DFT results

compound	symmetry	system	theory	remark	result
orthorhombic LuLaO3	-	holes in the valence band	r²SCAN+SOC	-	peak relaxation-time-normalized power factor at 300 K 18 ×10¹⁰ W/(m K² s); peak relaxation-time-normalized power factor at 600 K 30 ×10¹⁰ W/(m K² s); peak relaxation-time-normalized power factor at 900 K 31 ×10¹⁰ W/(m K² s)
InBiO3	Pnma	n-type conduction	HSE06+SOC	-	peak relaxation-time-normalized power factor at 300 K 13 ×10¹⁰ W/(m K² s); peak relaxation-time-normalized power factor at 600 K 27 ×10¹⁰ W/(m K² s); peak relaxation-time-normalized power factor at 900 K 34 ×10¹⁰ W/(m K² s)
SnO2	Pbcn	holes	r²SCAN+SOC	-	peak relaxation-time-normalized power factor at 300 K 9.3 ×10¹⁰ W/(m K² s); peak relaxation-time-normalized power factor at 600 K 16 ×10¹⁰ W/(m K² s); peak relaxation-time-normalized power factor at 900 K 18 ×10¹⁰ W/(m K² s)
AgGeNbO5	C2/c	n-type conduction	r²SCAN+SOC	-	peak τ-scaled power factor σS²/τ at 300 K under the constraint abs(S) ≥ 100 μV K⁻¹ 8.5 ×10¹⁰ W/(m K² s)
Nb2Se9	P-1	electrons	HSE06+SOC	-	peak relaxation-time-normalized power factor at 300 K 12 ×10¹⁰ W/(m K² s); peak relaxation-time-normalized power factor at 600 K 24 ×10¹⁰ W/(m K² s); peak relaxation-time-normalized power factor at 900 K 29 ×10¹⁰ W/(m K² s)
SrCa4O5	C2/m	electrons	r²SCAN+SOC	-	peak relaxation-time-normalized power factor at 300 K 11 ×10¹⁰ W/(m K² s); peak relaxation-time-normalized power factor at 600 K 32 ×10¹⁰ W/(m K² s); peak relaxation-time-normalized power factor at 900 K 57 ×10¹⁰ W/(m K² s)
beta-As2Te3	R-3m	holes	r²SCAN+SOC	The undoped crystal's own electrons and holes change the coefficient by 10 μV/K or more up to 10¹⁸ per cm³ at 300 K, up to 10¹⁹ at 600 K and up to 10²⁰ at 900 K, and the second set's often at heavier doping and lower temperature too. Those values, of which some even have their sign reversed, hang on the gap, and on giving electrons and holes the same relaxation time. r2SCAN usually makes a gap too narrow. HSE06 gives these bands a gap of 0.38 eV	peak τ-scaled power factor σS²/τ at 300 K under the constraint abs(S) ≥ 100 μV K⁻¹ 14 ×10¹⁰ W/(m K² s)
Al2Ca3Ge2	Immm	n-type conduction	r²SCAN+SOC	The undoped crystal's own electrons and holes change the coefficient by 10 μV/K or more up to 10²¹ per cm³ at 300 K, up to 10²¹ at 600 K and up to 10²¹ at 900 K, and the second set's often at heavier doping and lower temperature too. Those values, of which some even have their sign reversed, hang on the overlap, and on giving electrons and holes the same relaxation time. r2SCAN can close a real gap. HSE06 gives these bands no gap	peak relaxation-time-normalized power factor at 900 K 0.19 ×10¹⁰ W/(m K² s)
CsNdS2	R-3m	electrons	r²SCAN+SOC	-	peak relaxation-time-normalized power factor at 300 K 11 ×10¹⁰ W/(m K² s); peak relaxation-time-normalized power factor at 600 K 31 ×10¹⁰ W/(m K² s); peak relaxation-time-normalized power factor at 900 K 55 ×10¹⁰ W/(m K² s)
TiRu2Si	Fm-3m	holes in the valence band	HSE06+SOC	-	peak relaxation-time-normalized power factor at 300 K 5.5 ×10¹⁰ W/(m K² s); peak relaxation-time-normalized power factor at 600 K 16 ×10¹⁰ W/(m K² s); peak relaxation-time-normalized power factor at 900 K 30 ×10¹⁰ W/(m K² s)
CaBaTe4	P4/nbm	holes in the valence band	r²SCAN+SOC	The undoped crystal's own electrons and holes change the coefficient by 10 μV/K or more up to 10¹⁹ per cm³ at 600 K and up to 10¹⁹ at 900 K, and the second set's often at heavier doping and lower temperature too. Those values, of which some even have their sign reversed, hang on the gap, and on giving electrons and holes the same relaxation time. r2SCAN usually makes a gap too narrow. HSE06 gives these bands a gap of 0.80 eV	peak relaxation-time-normalized power factor at 300 K 3.9 ×10¹⁰ W/(m K² s); peak relaxation-time-normalized power factor at 600 K 10 ×10¹⁰ W/(m K² s); peak relaxation-time-normalized power factor at 900 K 17 ×10¹⁰ W/(m K² s)
pyrite-type SiP2	Pa-3	holes in the valence band	r²SCAN+SOC	The undoped crystal's own electrons and holes change the coefficient by 10 μV/K or more up to 10²¹ per cm³ at 300 K, up to 10²¹ at 600 K and up to 10²¹ at 900 K, and the second set's often at heavier doping and lower temperature too. Those values hang on the overlap, and on giving electrons and holes the same relaxation time. r2SCAN can close a real gap. HSE06 gives these bands no gap	peak relaxation-time-normalized power factor at 300 K 1.1 ×10¹⁰ W/(m K² s); peak relaxation-time-normalized power factor at 600 K 3.8 ×10¹⁰ W/(m K² s); peak relaxation-time-normalized power factor at 900 K 7.5 ×10¹⁰ W/(m K² s)
Ca2ZrSi4O12	P21/m	electrons	HSE06+SOC	-	peak relaxation-time-normalized power factor at 300 K 2.5 ×10¹⁰ W/(m K² s); peak relaxation-time-normalized power factor at 600 K 4.6 ×10¹⁰ W/(m K² s); peak relaxation-time-normalized power factor at 900 K 5.5 ×10¹⁰ W/(m K² s)
Ba2GaHP4O14	P-1	holes	HSE06+SOC	-	peak relaxation-time-normalized power factor at 300 K 9.2 ×10¹⁰ W/(m K² s); peak relaxation-time-normalized power factor at 600 K 11 ×10¹⁰ W/(m K² s); peak relaxation-time-normalized power factor at 900 K 11 ×10¹⁰ W/(m K² s)
Cu2SrBaSe2F2	P4mm	n-type conduction	HSE06+SOC	-	peak τ-scaled power factor σS²/τ at 300 K under the constraint abs(S) ≥ 100 μV K⁻¹ 2.4 ×10¹⁰ W/(m K² s)
MgZn3Te4	I-42m	holes	HSE06+SOC	-	peak relaxation-time-normalized power factor at 300 K 6.1 ×10¹⁰ W/(m K² s); peak relaxation-time-normalized power factor at 600 K 18 ×10¹⁰ W/(m K² s); peak relaxation-time-normalized power factor at 900 K 33 ×10¹⁰ W/(m K² s)
rhombohedral perovskite CsGeBr3	-	holes in the valence band	r²SCAN+SOC	-	peak relaxation-time-normalized power factor at 300 K 1.4 ×10¹⁰ W/(m K² s); peak relaxation-time-normalized power factor at 600 K 3.9 ×10¹⁰ W/(m K² s); peak relaxation-time-normalized power factor at 900 K 8.1 ×10¹⁰ W/(m K² s)
Ti6BaO13	P-1	holes in the valence band	HSE06+SOC	-	peak relaxation-time-normalized power factor at 300 K 5.3 ×10¹⁰ W/(m K² s); peak relaxation-time-normalized power factor at 600 K 9.3 ×10¹⁰ W/(m K² s); peak relaxation-time-normalized power factor at 900 K 11 ×10¹⁰ W/(m K² s)
H6O2ZrF6	C2/c	n-type conduction	r²SCAN+SOC	The electrons are so heavy that they may hop rather than move in bands, which the calculation assumes	peak relaxation-time-normalized power factor at 300 K 3.7 ×10¹⁰ W/(m K² s); peak relaxation-time-normalized power factor at 600 K 3.8 ×10¹⁰ W/(m K² s); peak relaxation-time-normalized power factor at 900 K 3.2 ×10¹⁰ W/(m K² s)
RbSb4F13	I4/m	n-type conduction	r²SCAN+SOC	-	peak relaxation-time-normalized power factor at 300 K 9.7 ×10¹⁰ W/(m K² s); peak relaxation-time-normalized power factor at 600 K 16 ×10¹⁰ W/(m K² s); peak relaxation-time-normalized power factor at 900 K 21 ×10¹⁰ W/(m K² s)
TeSe3O9	Cc	holes	r²SCAN+SOC	The holes are so heavy that they may hop rather than move in bands, which the calculation assumes	peak relaxation-time-normalized power factor at 300 K 3.5 ×10¹⁰ W/(m K² s); peak relaxation-time-normalized power factor at 600 K 2.6 ×10¹⁰ W/(m K² s); peak relaxation-time-normalized power factor at 900 K 2.5 ×10¹⁰ W/(m K² s)
CaBaGeS4	P2_1/m	n-type conduction	HSE06+SOC	-	peak relaxation-time-normalized power factor at 300 K 8.1 ×10¹⁰ W/(m K² s); peak relaxation-time-normalized power factor at 600 K 21 ×10¹⁰ W/(m K² s); peak relaxation-time-normalized power factor at 900 K 33 ×10¹⁰ W/(m K² s)
tetragonal TiCaO3	I4/mcm	holes in the valence band	HSE06+SOC	-	peak relaxation-time-normalized power factor at 300 K 30 ×10¹⁰ W/(m K² s); peak relaxation-time-normalized power factor at 600 K 65 ×10¹⁰ W/(m K² s); peak relaxation-time-normalized power factor at 900 K 87 ×10¹⁰ W/(m K² s)
BiInS2	R-3m	electrons	r²SCAN+SOC	The undoped crystal's own electrons and holes change the coefficient by 10 μV/K or more up to 10²¹ per cm³ at 300 K, up to 10²¹ at 600 K and up to 10²¹ at 900 K, and the second set's often at heavier doping and lower temperature too. Those values hang on the overlap, and on giving electrons and holes the same relaxation time. r2SCAN can close a real gap. HSE06 gives these bands no gap	peak relaxation-time-normalized power factor at 600 K 0.30 ×10¹⁰ W/(m K² s); peak relaxation-time-normalized power factor at 900 K 0.73 ×10¹⁰ W/(m K² s)
SnZrBa2O6	Fm-3m	holes in the valence band	r²SCAN+SOC	-	peak relaxation-time-normalized power factor at 300 K 35 ×10¹⁰ W/(m K² s); peak relaxation-time-normalized power factor at 600 K 61 ×10¹⁰ W/(m K² s); peak relaxation-time-normalized power factor at 900 K 73 ×10¹⁰ W/(m K² s)
Ta2ZnO6	C2/m	n-type conduction	r²SCAN+SOC	-	peak relaxation-time-normalized power factor at 300 K 33 ×10¹⁰ W/(m K² s); peak relaxation-time-normalized power factor at 600 K 49 ×10¹⁰ W/(m K² s); peak relaxation-time-normalized power factor at 900 K 51 ×10¹⁰ W/(m K² s)
SrNiF6	R-3m	holes	r²SCAN+U+SOC	-	peak relaxation-time-normalized power factor at 300 K 10 ×10¹⁰ W/(m K² s); peak relaxation-time-normalized power factor at 600 K 21 ×10¹⁰ W/(m K² s); peak relaxation-time-normalized power factor at 900 K 25 ×10¹⁰ W/(m K² s)
GeSi2S6	C2/c	n-type conduction	HSE06+SOC	-	peak τ-scaled power factor σS²/τ at 300 K under the constraint abs(S) ≥ 100 μV K⁻¹ 7.2 ×10¹⁰ W/(m K² s)
Al2SrH2	P-3m1	holes in the valence band	r²SCAN+SOC	The undoped crystal's own electrons and holes change the coefficient by 10 μV/K or more up to 10²⁰ per cm³ at 300 K, up to 10²⁰ at 600 K and up to 10²⁰ at 900 K, and the second set's often at heavier doping and lower temperature too. Those values, of which some even have their sign reversed, hang on the overlap, and on giving electrons and holes the same relaxation time. r2SCAN can close a real gap. HSE06 gives these bands no gap	peak relaxation-time-normalized power factor at 300 K 2.1 ×10¹⁰ W/(m K² s); peak relaxation-time-normalized power factor at 600 K 8.0 ×10¹⁰ W/(m K² s); peak relaxation-time-normalized power factor at 900 K 16 ×10¹⁰ W/(m K² s)
CuHg2AlTe4	Pmn21	electrons	HSE06+SOC	-	peak relaxation-time-normalized power factor at 300 K 3.2 ×10¹⁰ W/(m K² s); peak relaxation-time-normalized power factor at 600 K 12 ×10¹⁰ W/(m K² s); peak relaxation-time-normalized power factor at 900 K 24 ×10¹⁰ W/(m K² s)
Ag2ZnGeSe4	I-4	holes	r²SCAN+SOC	The undoped crystal's own electrons and holes change the coefficient by 10 μV/K or more up to 10¹⁹ per cm³ at 900 K, and the second set's often at heavier doping and lower temperature too. Those values, of which some even have their sign reversed, hang on the gap, and on giving electrons and holes the same relaxation time. r2SCAN usually makes a gap too narrow. HSE06 gives these bands a gap of 1.23 eV	peak τ-scaled power factor σS²/τ at 300 K under the constraint abs(S) ≥ 100 μV K⁻¹ 9.8 ×10¹⁰ W/(m K² s)
V2TiBaO8	C2/m	n-type conduction	r²SCAN+SOC	-	peak relaxation-time-normalized power factor at 300 K 6.5 ×10¹⁰ W/(m K² s); peak relaxation-time-normalized power factor at 600 K 13 ×10¹⁰ W/(m K² s); peak relaxation-time-normalized power factor at 900 K 18 ×10¹⁰ W/(m K² s)